[OFR2] LiHf2Cl6 (#162): unit-cell volume (9 atoms) = 186.2 Å³
[PET-MAD-S 1.6 (machine-learned potential)] MgY2 (#123): unit-cell volume = 179.0 Å³, number of formula units Z = 2, volume per atom = 29.84 Å³
[r2SCAN] YZr3Al8 (P3m1): unit-cell volume (Z = 1) = 218.4 Å³
[r2SCAN] Mg3Y2O6 (#160): unit-cell volume (hexagonal axes, 33 atoms) = 449.9 Å³
[r2SCAN] chalcopyrite magnesium germanium diphosphide: unit-cell volume (Z = 4) = 352.8 Å³
[PBEsol] Sc4PtZnAlGa (#160): unit-cell volume (hexagonal axes) = 435.1 Å³, number of formula units Z = 3
[LDA] MgPd5Al4 (#123): unit-cell volume (10 atoms) = 140.9 Å³
[PET-OMat-S (machine-learned potential)] MnP-type nickel monosilicide: unit-cell volume (8 atoms) = 96.91 Å³